formula & space group & functional & energy above hull [meV/atom] & cohesive energy [eV/atom] & states at Fermi level [per eV per atom] & unenhanced Sommerfeld coefficient [mJ/(mol K²)] & density [g/cm³] \\
\hline
hexagonal CaGeZn & P-6m2 & r2SCAN & 19 & 3.08 & 0.27 & 1.95 & 4.52 \\